Hf2PtZn (Amm2, No. 38) / DFT-r2SCAN / ΔE_f: -0.7 eV atom⁻¹
SiGe3N4O2 (P1) / DFT-PBEsol / ΔE_f: -0.9 eV atom⁻¹
yttrium monoiodide (YI) (P4/nmm, No. 129) / r2SCAN+rVV10 / ΔE_f: -1.1 eV atom⁻¹
RbMgCrBr6 (P312, No. 149) / PET-OMat-S (machine-learned potential) / ΔE_f: -1.4 eV atom⁻¹